Computed values

HfGeSe [No. 129]; HSE06+SOC; undoped Seebeck coefficient at 300 K 14 μV K⁻¹; undoped Seebeck coefficient at 600 K 19 μV K⁻¹; undoped Seebeck coefficient at 900 K 23 μV K⁻¹